| compound | space group | case | functional | result |
|---|---|---|---|---|
| MoWTi₂S₂Se₆ | Pmm2 | under biaxial strain of +1% in the (010) plane | DFT-LDA | density of states within about 0.4 eV of the Fermi energy 0.595 states/eV per atom |
| Pt6ZnSb | P4/mmm | Ag substituting for Pt (next to 8 Pt, 2 Sb and 2 Zn), 1 in 24 | r²SCAN+SOC | density of states within about 0.4 eV of the Fermi energy 0.431 states/eV per atom |
| AlPt₃Fe₂ | Cmmm | Al_Fe⁰ center (site 1 of 3), 36 atoms/cell | mBEEF | density of states within about 0.4 eV of the Fermi energy 0.450 states/eV per atom; DOS spin polarization near EF -44.76 %; total spin moment per cell 37.59 Bohr magnetons; maximum local spin moment 3.220 Bohr magnetons |
| FeCo4Pt6Cu | Pmm2 | - | HSEsol | density of states within about 0.4 eV of the Fermi energy 0.358 states/eV per atom; DOS spin polarization near EF -34.60 %; maximum local spin moment 3.578 Bohr magnetons |